Calculated properties

Q: What does HSE06 give for Ba2ZrO6Te (R3)?
A: The calculated band gap is 3.64 eV.

Q: What does PBE give for MnNb3 (Pm-3n)?
A: The theoretical density is 8.31 g/cm3, the energy relative to the most stable decomposition products is 80 meV per atom, the cohesive energy (E_coh) is 6.20 eV/atom and the total DOS at the Fermi energy is 1.00 per eV per atom.

Q: What does PBEsol give for C5Si (P3m1) ((0001) plane strained biaxially by +1.5%)?
A: The ε(0) is 7.9.

Experiment gives unstrained BaSe (NaCl structure, Fm-3m) a smallest direct gap of 3.66 eV (2 K, at X).
Task: estimate the PBE0@PBE result for rock-salt BaSe (Fm-3m) (+0.75% biaxial strain in the (001) plane).
Answer: calculated direct band gap 3.689 eV

Measurements on GaSbO4 (tetragonal, P42/mnm) find a density of 6.57 g/cm³.
Q: What does HSE06 give for gallium antimonate (GaSbO4) (P2_12_12)?
A: The calculated minimum direct band gap is 3.43 eV, the theoretical density is 6.70 g/cm3 and the energy relative to the most stable decomposition products is 19 meV per atom.

Q: What does r²SCAN, with faces that a learned potential relaxed and DFT didn't give for MnGdSi (P4/nmm)?
A: The 5 nm particle formation energy from slabs optimized with a machine learning potential rather than DFT is -0.422 eV/atom.

Q: What does PBE give for Pt8V (I4/mmm)?
A: The average volume per atom is 15.3 Å³ per atom.

Task: estimate the r2SCAN result for Ga2Si2O7 (C2/m) (treated as non-magnetic).
Answer: theoretical density 4.47 g/cm3 and cohesive energy (E_coh) 5.71 eV/atom